{"compound": "NaPuAs₂O₇", "space_group": "P1", "method": "r2SCAN+U", "total magnetic moment [μB/formula unit]": 0.00}
{"compound": "Fe₁₀SnGe", "space_group": "C2/m", "method": "DFT (PBEsol)", "remark": "another spin order may be lower", "total magnetic moment [μB/formula unit]": 20.38}
{"compound": "KCe₂Cl₆", "space_group": "C2/c", "method": "r2SCAN+U", "total magnetic moment [μB/formula unit]": 0.00}
{"compound": "Rb₄TiO₄", "space_group": "I4̄", "method": "DFT (r2SCAN)", "total magnetic moment [μB/formula unit]": 0.00}
{"compound": "Ba2EuI4Cl2", "space_group": "Cc", "method": "DFT (PBE)", "total magnetic moment [μB/formula unit]": 7.00}
{"compound": "CaCo₃Cu₅", "space_group": "Amm2", "method": "DFT (r2SCAN)", "remark": "the magnetic order is undecided", "total magnetic moment [μB/formula unit]": 5.35}
{"compound": "zircon-type ytterbium vanadate", "method": "vdW-DF3-opt2", "total magnetic moment [μB/formula unit]": 1.00}
{"compound": "YCuO₃", "space_group": "Pnma", "method": "r2SCAN+U", "total magnetic moment [μB/formula unit]": 0.00}
{"compound": "Zr₃N₄ (trizirconium tetranitride)", "space_group": "Pnma", "method": "hybrid DFT (HSE06)", "total magnetic moment [μB/formula unit]": 0.00}
{"compound": "MnIrCu₂", "space_group": "I4/mmm", "method": "hybrid DFT (HSE06)", "remark": "another spin order may be lower", "total magnetic moment [μB/formula unit]": 4.50}
{"compound": "LiMgSn₂Ta₃WO₁₆", "space_group": "P4̄2₁m", "method": "DFT (r2SCAN)", "total magnetic moment [μB/formula unit]": 0.00}
{"compound": "LuSbO3", "space_group": "R-3", "method": "DFT (PBE)", "total magnetic moment [μB/formula unit]": 0.00}
{"compound": "OsIr₂", "space_group": "Immm", "method": "r2SCAN+rVV10", "total magnetic moment [μB/formula unit]": 0.00}
{"compound": "TiNb2S6", "space_group": "P-3m1", "method": "vdW-DF3-opt2", "total magnetic moment [μB/formula unit]": 0.00}
{"compound": "Y2Rh3Ge", "space_group": "R-3m", "method": "DFT (r2SCAN)", "total magnetic moment [μB/formula unit]": 0.00}
{"compound": "LiSrP", "space_group": "Pnma", "method": "DFT (r2SCAN)", "total magnetic moment [μB/formula unit]": 0.00}
{"compound": "WC-type vanadium(III) nitride", "space_group": "P6̄m2", "method": "DFT (r2SCAN)", "total magnetic moment [μB/formula unit]": 0.00}
{"compound": "Co₃AuSi₆", "space_group": "R3̄m", "method": "DFT (PBE)", "total magnetic moment [μB/formula unit]": 0.00}
{"compound": "Rb₃CrH₆", "space_group": "Fm3̄m", "method": "DFT (r2SCAN)", "remark": "other calculations of this phase find no net moment", "total magnetic moment [μB/formula unit]": 3.0}
{"compound": "CrSeF", "space_group": "I4/m", "method": "DFT (PBE)", "total magnetic moment [μB/formula unit]": 3.0}
{"compound": "C₂H₄B₂O₂", "space_group": "C2/c", "method": "r2SCAN+rVV10", "total magnetic moment [μB/formula unit]": 0.00}
{"compound": "LaAgSb2", "space_group": "P4/nmm", "method": "DFT (r2SCAN)", "total magnetic moment [μB/formula unit]": 0.00}
{"compound": "cadmium metagermanate ilmenite", "method": "HSE06+D3", "total magnetic moment [μB/formula unit]": 0.00}
{"compound": "Hf₃Zr₄Pd₄", "space_group": "P4/nmm", "method": "DFT (PBEsol)", "total magnetic moment [μB/formula unit]": 0.00}